Computed values

Task: estimate the r²SCAN result for Fe<sub>3</sub>Rh<sub>4</sub>In in P4/mmm.
Answer: volume dependence of the magnetic moment, ∂ln m/∂ln V 0.33 and hydrostatic bulk modulus 199 GPa